{"compound": "fergusonite-type NdTaO4", "method": "r2SCAN", "unit cell volume (Z = 4) [Å³]": 319.0}
{"compound": "YRhZnCd3", "space_group": "R3m, rhombohedral", "method": "r2SCAN", "unit cell volume (hexagonal axes, Z = 3) [Å³]": 342.6}
{"compound": "LaHfRh2", "space_group": "P4/mmm, tetragonal", "method": "r²SCAN+SOC", "unit cell volume (4 atoms) [Å³]": 79.18}
{"compound": "ZrSc2Pt3Pd3In3", "space_group": "Imm2", "method": "r2SCAN", "unit cell volume [Å³]": 422.9, "number of atoms in the cell": 24}
{"compound": "TaInF3", "space_group": "Pm-3m", "method": "MACE-MPA-0 (machine-learned potential)", "unit cell volume [Å³]": 72.05, "number of formula units Z": 1, "volume per atom [Å³]": 14.41}
{"compound": "half-Heusler ErPdBi", "method": "OFR2", "unit cell volume [Å³]": 285.7, "number of atoms in the cell": 12, "volume per atom [Å³]": 23.81}
{"compound": "TaNbCS2", "space_group": "C2/m, monoclinic", "method": "HSE06+D3(BJ)", "unit cell volume [Å³]": 298.1, "number of atoms in the cell": 20}
{"compound": "NiZrSe2", "space_group": "P2/m", "method": "r2SCAN", "unit cell volume (Z = 2) [Å³]": 155.3}
{"compound": "LaMgGa", "space_group": "P-62m, hexagonal", "method": "r2SCAN", "unit cell volume (9 atoms) [Å³]": 230.5, "volume per atom [Å³]": 25.61}
{"compound": "LaNi4Si", "space_group": "Cmmm, orthorhombic", "method": "AM05", "unit cell volume [Å³]": 165.8, "number of formula units Z": 2, "volume per atom [Å³]": 13.82}
{"compound": "Sn5SSe3Te", "space_group": "R3m", "method": "MS1", "unit cell volume (hexagonal axes) [Å³]": 832.4, "number of atoms in the cell": 30}
{"compound": "TaCrSi3C5", "space_group": "P3m1, trigonal", "method": "PET-OMat-S (machine-learned potential)", "unit cell volume [Å³]": 113.3, "number of formula units Z": 1}